Calculated properties

* Br3 K1 Yb1 (space group Pm-3m, cubic): DFT-r2SCAN Poisson's ratio (Hill average) 0.281, longitudinal speed of sound in a polycrystal 3.165 km/s, transverse speed of sound in a polycrystal 1.745 km/s, elastic Debye temperature 177.0 K
* Co1 Cs2 H6 K1 (space group Fm-3m, cubic): DFT (LDA) Poisson's ratio (Hill average) 0.279, longitudinal speed of sound in a polycrystal 3.415 km/s, transverse speed of sound in a polycrystal 1.892 km/s, elastic Debye temperature 255.7 K